Computed values

r2SCAN predicts that LaRu2GeSi [I4mm] (under biaxial strain of +2.25% in the (001) plane) has a cell volume per atom of 18.8 A^3/atom.
mBEEF predicts that KLi2SbSe4 [I-42m] has a cell volume per atom of 27.9 A^3/atom.